## mercury zinc selenide (HgZnSe2) (P3m1)
GGA-PBEsol results
unit cell volume: 102.3 Å³
number of formula units Z: 1
volume per atom: 25.58 Å³

## rhombohedral nickel carbide
r²SCAN results
unit cell volume (hexagonal axes, 24 atoms): 230.0 Å³
volume per atom: 9.582 Å³

## intermetallic Pt7In (Fm-3m)
vdW-DF-C09 results
unit cell volume (32 atoms): 500.2 Å³

## Cs2MnS2 (Ibam)
MACE-MPA-0 (machine-learned potential) results
unit cell volume: 683.3 Å³
number of atoms in the cell: 20
volume per atom: 34.16 Å³

## BaI2 (barium iodide) (Pnma)
r2SCAN+rVV10 results
cell volume V (12 atoms): 573.5 Å³
volume per atom: 47.79 Å³

## Nb2Pd (C2/m)
GGA-PBEsol results
unit cell volume (Z = 2): 98.32 Å³

## ScPdZnSn (F-43m)
r2SCAN+SOC results
volume of the unit cell: 283.9 Å³
number of formula units Z: 4

## titanium zirconium oxide (Ti2ZrO6) (P-3m1)
GGA-PBEsol results
volume of the conventional unit cell: 87.41 Å³
number of atoms in the cell: 9

## Heusler LiAg2Sn (Fm-3m)
LDA results
unit cell volume (16 atoms): 273.9 Å³
volume per atom: 17.12 Å³

## Ca3Ni2In3 (P-62m)
r²SCAN results
unit cell volume: 189.9 Å³
number of atoms in the cell: 8
volume per atom: 23.74 Å³

## tungsten cobalt silicide (W4CoSi2) (Cmmm)
r²SCAN results
cell volume (14 atoms): 190.7 Å³

## B6N5As (P-62m)
rev-vdW-DF2 results
cell volume (Z = 1): 124.1 Å³